First-principles data

Formula, Space group, System, Theory, Remark, Result
L10 PtV, -, temp. 600 K, DFT-r2SCAN, -, frequency below which heat is carried (50%) 103 cm-1; frequency below which heat is carried (90%) 188 cm-1
Hf₂MnIr intermetallic, "P4/mmm, no. 123", -, DFT-r2SCAN, -, volume 16 Å³/atom
orthorhombic NiSi(001) on rhombohedral TiNb₃O₆(112̄0), -, -, r2SCAN+rVV10, this method failed a lab check: work of separation, work of separation 1.13 J/m²
Hf₂RhIn intermetallic, "P4/mmm, no. 123", -, DFT-r2SCAN, -, theoretical band gap 0.0 eV
barium aluminum sulfide Ba₃Al₂S₆, "C2/c, no. 15", -, r2SCAN+rVV10, -, isochoric specific heat at 298 K 0.375 J/(g K)
costibite CoSbS, Pmn21, -, HSE06+SOC, -, "undoped conductivity over relaxation time (c, 300 K) 1.7e-05 ×10¹⁸ per Ω m s; undoped conductivity over relaxation time (c, 600 K) 0.016 ×10¹⁸ per Ω m s; undoped conductivity over relaxation time (c, 900 K) 0.23 ×10¹⁸ per Ω m s"
Ga₂Cu₂SeS₃, "C2, no. 5", -, DFT-r2SCAN, -, mean on site force constant (Cu) 65 N/m; mean on site force constant (Ga) 169 N/m; mean on site force constant (Se) 158 N/m; mean on site force constant (S) 163 N/m
cubic PtAl(100) on orthorhombic NiSi(001), -, -, r2SCAN+rVV10, -, work of separation 2.71 J/m²; shortest distance across 2.33 Å; contact potential -0.07 eV